Computed values

magnesium iron tantalum oxide (Mg₂FeTa₂O₈) (C2/c) was studied in HSE06, where its sizes of the largest moments within atomic spheres (Fe) equals 3.44 μB. Immm Nb₃B₄ (001) deposited on P4₂/mnm MgF₂ (110) was studied in r2SCAN+rVV10, where its shortest distance across equals 2.17 Å and its interface dipole equals -0.04 eV. Within SevenNet-l3i5 (machine-learned potential), the neutral tin vacancy in CsKZnSn intermetallic (Ama2) (32 atoms per supercell, pure elements as reference) is found to have a formation energy of 1.06 eV. Within HSE06, sodium cadmium rhodium fluoride (Na₂CdRhF₈) (Cmmm) is found to have a sizes of the largest moments within atomic spheres (Rh) of 0.62 μB.